DFT results

Q: What does rVV10 give for α-SnO in P4/nmm (-2% uniaxial strain along [110])?
A: The lowest q = 0 optical phonon frequency ν_opt (minus sign if imaginary) is 107.5 1/cm.

Task: estimate the r²SCAN with HSE06 band edges result for Co on Ru's site in NaYRuH6 in F-43m (remark: further charges may be stable).
Answer: number of unpaired spins in charge state +1 0.00, number of unpaired spins in charge state 0 1 and number of unpaired spins in charge state -1 2

Task: estimate the DFT-HSE06 result for Ag2Al2O3S in Pc.
Answer: calculated E_gap 2.25 eV

Q: What does DFT-r2SCAN give for Ca2Cu in Pnma?
A: The spectral width of the indefinite-permittivity range is 0.00 eV and the mean interband ε″ (800–2500 nm) is 36.